First-principles data

Within r2SCAN+rVV10, Ag(111) (Fm-3m)/BiGaO3(100) (Pcca) (remark: this method failed a lab check: work of separation) is found to have a work of separation of 0.749 J/m².

BaAg2(112) (Imma)/Rh2S3(010) (Pbcn) was studied in r2SCAN+rVV10 (remark: this method failed a lab check: work of separation), where its work of separation equals 1.94 J/m².